r²SCAN with HSE06 band edges predicts that interstitial arsenic in Ba3As2P4O16 (#15) (remark: further charges may be stable) has an unpaired electron number in the q = +3 state of 0.00, an unpaired electron number in the q = +2 state of 1, an unpaired electron number in the q = +1 state of 0.00, an unpaired electron number in the q = 0 state of 1, an unpaired electron number in the q = -1 state of 0.00 and an unpaired electron number in the q = -3 state of 0.00. r²SCAN+rVV10 with HSE06 band edges predicts that interstitial Al in AuAlTe2 (Ibam) (remark: further charges may be stable) has an unpaired electron number in the q = +3 state of 0.00, an unpaired electron number in the q = +2 state of 1 and an unpaired electron number in the q = +1 state of 0.00. r²SCAN with HSE06 band edges gives Zn on S's site in MgZn4S5 (P3m1) (site 1b at 1/3 2/3 0.82) an unpaired electron number in the q = +2 state of 0.00, an unpaired electron number in the q = +1 state of 1, an unpaired electron number in the q = 0 state of 0.00, an unpaired electron number in the q = -1 state of 1 and an unpaired electron number in the q = -2 state of 0.00. r²SCAN with HSE06 band edges predicts that a substitutional manganese impurity at the tin site in Cu2ZnSnSeS3 (#1) (remark: further charges may be stable) has an unpaired electron number in the q = 0 state of 3, an unpaired electron number in the q = -1 state of 4 and an unpaired electron number in the q = -2 state of 5. r²SCAN with HSE06 band edges gives a substitutional zinc impurity at the copper site in CuMg2GaS4 (#121) (remark: further charges may be stable) an unpaired electron number in the q = +1 state of 0.00 and an unpaired electron number in the q = 0 state of 1. r²SCAN+rVV10 with HSE06 band edges gives interstitial selenium in Cd4BeSe5 (#82) an unpaired electron number in the q = +2 state of 0.00, an unpaired electron number in the q = +1 state of 1 and an unpaired electron number in the q = 0 state of 0.00. r²SCAN with HSE06 band edges predicts that an yttrium-site vacancy in YAl7N8 (#8) has an unpaired electron number in the q = +3 state of 0.00, an unpaired electron number in the q = 0 state of 3, an unpaired electron number in the q = -1 state of 2, an unpaired electron number in the q = -2 state of 1 and an unpaired electron number in the q = -3 state of 0.00. r²SCAN with HSE06 band edges gives Cu on Mg's site in Mg3As2 (Ia-3) (remark: further charges may be stable) an unpaired electron number in the q = 0 state of 1 and an unpaired electron number in the q = -1 state of 0.00. r²SCAN with HSE06 band edges predicts that Al on Sn's site in cubic BaSnO3 (Pm-3m) has an unpaired electron number in the q = +2 state of 1, an unpaired electron number in the q = +1 state of 0.00, an unpaired electron number in the q = 0 state of 1 and an unpaired electron number in the q = -1 state of 0.00. r²SCAN with HSE06 band edges predicts that Cu on Mg's site in Cu2MgSiS4 (Pmn21) has an unpaired electron number in the q = 0 state of 1 and an unpaired electron number in the q = -1 state of 0.00. r²SCAN with HSE06 band edges predicts that an interstitial hydrogen atom in 2H-barium nickelate (#194) has an unpaired electron number in the q = +1 state of 0.00, an unpaired electron number in the q = 0 state of 1 and an unpaired electron number in the q = -1 state of 2. r²SCAN with HSE06 band edges gives a rhenium-site vacancy in Rb2Na3ReO6 (#12) (remark: further charges may be stable) an unpaired electron number in the q = +2 state of 1, an unpaired electron number in the q = +1 state of 0.00, an unpaired electron number in the q = -1 state of 0.00 and an unpaired electron number in the q = -2 state of 1. r²SCAN+rVV10 with HSE06 band edges gives Mn on Zn's site in CdZnTe2 (I-42d) an unpaired electron number in the q = 0 state of 5. r²SCAN with HSE06 band edges gives a substitutional fluorine impurity at the oxygen site in orthorhombic yttrium tungstate (#60) (8d site (0.24, 0.18, 0.48)) an unpaired electron number in the q = +1 state of 0.00, an unpaired electron number in the q = 0 state of 1 and an unpaired electron number in the q = -1 state of 0.00. r²SCAN with HSE06 band edges gives a substitutional potassium impurity at the barium site in BaNdGaO4 (#19) an unpaired electron number in the q = +1 state of 0.00, an unpaired electron number in the q = 0 state of 1 and an unpaired electron number in the q = -1 state of 0.00. r²SCAN with HSE06 band edges predicts that a zirconium-on-copper antisite defect in KCuZrSe3 (#63) has an unpaired electron number in the q = +3 state of 0.00, an unpaired electron number in the q = +2 state of 1 and an unpaired electron number in the q = +1 state of 0.00.